Crystal & Symmetry & Theory & Result \\
\hline
Ti3CoAl3Si2 & P-62m & r2SCAN + SOC & orbital contribution to the Ti magnetic moment with spins oriented along the c axis -0.003 Bohr magnetons; orbital magnetic moment of titanium with spins along the a axis -0.003 Bohr magnetons; orbital magnetic moment of cobalt with spins along the a axis 0.029 Bohr magnetons \\
VNiCuZn & P4mm, tetragonal & r2SCAN + SOC & orbital contribution to the V magnetic moment with spins oriented along the c axis -0.014 Bohr magnetons; orbital magnetic moment of vanadium with spins along the a axis -0.008 Bohr magnetons \\
TlBiVI₆ & P312, trigonal & r2SCAN + SOC & μ_orb of V (spins ∥ [0 −0.03 1]) 0.002 Bohr magnetons; μ_orb of I (spins ∥ [0 −0.03 1]) 0.003 Bohr magnetons; V orbital moment for magnetization along [210] 0.004 Bohr magnetons; I orbital moment for magnetization along [210] 0.002 Bohr magnetons \\
Nb₂CoZn₃ & P6₃/mmc, hexagonal & r2SCAN + SOC & orbital contribution to the Co magnetic moment with spins oriented along the c axis 0.081 Bohr magnetons; orbital magnetic moment of niobium with spins along the a axis -0.002 Bohr magnetons; orbital magnetic moment of cobalt with spins along the a axis 0.075 Bohr magnetons \\
CrNi₂Ru & Pmmn, orthorhombic & r2SCAN + SOC & orbital magnetic moment of nickel with spins along the a axis 0.005 Bohr magnetons; orbital contribution to the Ni magnetic moment with spins oriented along the c axis 0.011 Bohr magnetons \\
Pd₇Pt₄Cu & P3̄m1, trigonal & r2SCAN + SOC & orbital contribution to the Cu magnetic moment with spins oriented along the c axis 0.001 Bohr magnetons; orbital magnetic moment of copper with spins along the a axis 0.003 Bohr magnetons \\
BaAg₂CrSe₄ & I222, orthorhombic & r2SCAN + SOC & orbital contribution to the Ag magnetic moment with spins oriented along the c axis 0.006 Bohr magnetons; orbital contribution to the Cr magnetic moment with spins oriented along the c axis -0.014 Bohr magnetons; orbital contribution to the Se magnetic moment with spins oriented along the c axis 0.002 Bohr magnetons; μ_orb of Ag (spins ∥ b) 0.003 Bohr magnetons; μ_orb of Cr (spins ∥ b) -0.010 Bohr magnetons \\
C3H7FeN2O2S & P-1 & r2SCAN + SOC & μ_orb of Fe (spins ∥ [1 0.68 0.42]) 0.005 Bohr magnetons; μ_orb of Fe (spins ∥ [1 −0.29 −0.30]) 0.011 Bohr magnetons \\
CoPd2 & I4/mmm & r2SCAN + SOC & orbital contribution to the Co magnetic moment with spins oriented along the c axis 0.104 Bohr magnetons; orbital contribution to the Pd magnetic moment with spins oriented along the c axis 0.029 Bohr magnetons; orbital magnetic moment of cobalt with spins along the a axis 0.076 Bohr magnetons \\
AgMnOTe & P4/nmm, tetragonal & r2SCAN + SOC & orbital contribution to the Te magnetic moment with spins oriented along the c axis 0.000 Bohr magnetons \\
VPd₂Pt₉ & P4/mmm, tetragonal & r2SCAN + SOC & orbital contribution to the V magnetic moment with spins oriented along the c axis 0.079 Bohr magnetons; orbital magnetic moment of vanadium with spins along the a axis 0.077 Bohr magnetons \\
FeCu & Cmme, orthorhombic & r2SCAN + SOC & μ_orb of Cu (spins ∥ b) 0.004 Bohr magnetons; orbital magnetic moment of copper with spins along the a axis 0.005 Bohr magnetons \\
TiFeRuIr & F4̄3m, cubic & r2SCAN + SOC & orbital magnetic moment of titanium with spins along the a axis 0.010 Bohr magnetons; orbital magnetic moment of iron with spins along the a axis 0.071 Bohr magnetons; orbital magnetic moment of ruthenium with spins along the a axis 0.032 Bohr magnetons; orbital magnetic moment of iridium with spins along the a axis 0.058 Bohr magnetons \\
MnCo₂Zn & P4/mmm, tetragonal & r2SCAN + SOC & orbital contribution to the Co magnetic moment with spins oriented along the c axis 0.031 Bohr magnetons; orbital magnetic moment of cobalt with spins along the a axis 0.041 Bohr magnetons \\
W₄Co₂C & Fd3̄m, cubic & r2SCAN + SOC & orbital magnetic moment of cobalt with spins along the a axis 0.059 Bohr magnetons \\
Na₃CoF₇ & Cm, monoclinic & r2SCAN + SOC & Co orbital moment for magnetization along [4 0 3̄] 0.002 Bohr magnetons; μ_orb of Co (spins ∥ [0.60 0 1]) 0.047 Bohr magnetons \\
CrSnMoO₆ & P4₂nm, tetragonal & r2SCAN + SOC & orbital contribution to the Cr magnetic moment with spins oriented along the c axis -0.029 Bohr magnetons; orbital contribution to the Mo magnetic moment with spins oriented along the c axis -0.047 Bohr magnetons; orbital magnetic moment of chromium with spins along the a axis -0.029 Bohr magnetons; orbital magnetic moment of molybdenum with spins along the a axis -0.037 Bohr magnetons \\
ZrRhPt6 & P4/mmm & r2SCAN + SOC & orbital contribution to the Zr magnetic moment with spins oriented along the c axis -0.004 Bohr magnetons \\
SrLaY₂Co & P4/mmm, tetragonal & r2SCAN + SOC & orbital contribution to the Co magnetic moment with spins oriented along the c axis 0.042 Bohr magnetons \\
CrCoP₂ & Pmn2₁, orthorhombic & r2SCAN + SOC & orbital magnetic moment of cobalt with spins along the a axis 0.011 Bohr magnetons; orbital contribution to the Co magnetic moment with spins oriented along the c axis 0.010 Bohr magnetons \\
CrRhPt₂ & P4/mmm, tetragonal & r2SCAN + SOC & orbital contribution to the Cr magnetic moment with spins oriented along the c axis 0.062 Bohr magnetons; Cr orbital moment for magnetization along [110] 0.085 Bohr magnetons; Pt orbital moment for magnetization along [110] 0.072 Bohr magnetons \\
Cu₃NiSe₄ & P4̄3m, cubic & r2SCAN + SOC & orbital contribution to the Cu magnetic moment with spins oriented along the c axis 0.011 Bohr magnetons; orbital contribution to the Ni magnetic moment with spins oriented along the c axis 0.075 Bohr magnetons; orbital contribution to the Se magnetic moment with spins oriented along the c axis -0.005 Bohr magnetons; orbital magnetic moment of copper with spins along the a axis 0.008 Bohr magnetons; orbital magnetic moment of nickel with spins along the a axis 0.080 Bohr magnetons \\
Fe3Ni & P2/m & r2SCAN + SOC & μ_orb of Ni (spins ∥ [1 0 −0.06]) 0.062 Bohr magnetons; μ_orb of Ni (spins ∥ b) 0.050 Bohr magnetons \\
Y₂Co₂Te & P6₃/mmc, hexagonal & r2SCAN + SOC & orbital contribution to the Y magnetic moment with spins oriented along the c axis -0.002 Bohr magnetons; orbital contribution to the Co magnetic moment with spins oriented along the c axis 0.063 Bohr magnetons; orbital magnetic moment of yttrium with spins along the a axis -0.002 Bohr magnetons; orbital magnetic moment of cobalt with spins along the a axis 0.064 Bohr magnetons \\
ScTiIrO₆ & P3̄1c, trigonal & r2SCAN + SOC & orbital contribution to the Ti magnetic moment with spins oriented along the c axis 0.013 Bohr magnetons; orbital contribution to the Ir magnetic moment with spins oriented along the c axis 0.214 Bohr magnetons; Ti orbital moment for magnetization along [1 1̄ 0] 0.024 Bohr magnetons; Ir orbital moment for magnetization along [1 1̄ 0] 0.229 Bohr magnetons \\
BiAlCrO₆ & P4₂nm, tetragonal & r2SCAN + SOC & orbital contribution to the Cr magnetic moment with spins oriented along the c axis -0.024 Bohr magnetons \\
ScTiAu₆ & Pmm2, orthorhombic & r2SCAN + SOC & μ_orb of Sc (spins ∥ b) 0.002 Bohr magnetons; μ_orb of Ti (spins ∥ b) 0.007 Bohr magnetons; orbital magnetic moment of titanium with spins along the a axis 0.003 Bohr magnetons \\
Cr₂CoNi₆ & Fmmm, orthorhombic & r2SCAN + SOC & orbital contribution to the Co magnetic moment with spins oriented along the c axis 0.080 Bohr magnetons; orbital magnetic moment of cobalt with spins along the a axis 0.065 Bohr magnetons \\
V2RhAu & P4/mmm & r2SCAN + SOC & orbital contribution to the V magnetic moment with spins oriented along the c axis -0.011 Bohr magnetons; orbital magnetic moment of vanadium with spins along the a axis -0.004 Bohr magnetons \\
V₂Pd₃Pt & Pmm2, orthorhombic & r2SCAN + SOC & orbital contribution to the Pt magnetic moment with spins oriented along the c axis 0.013 Bohr magnetons \\
Y₂CoNi₃ & R3̄m, rhombohedral & r2SCAN + SOC & orbital magnetic moment of nickel with spins along the a axis 0.018 Bohr magnetons; orbital magnetic moment of cobalt with spins along the a axis 0.074 Bohr magnetons \\
NbCo4Ir & F-43m & r2SCAN + SOC & orbital magnetic moment of niobium with spins along the a axis 0.004 Bohr magnetons; orbital magnetic moment of cobalt with spins along the a axis 0.055 Bohr magnetons; orbital magnetic moment of iridium with spins along the a axis 0.085 Bohr magnetons \\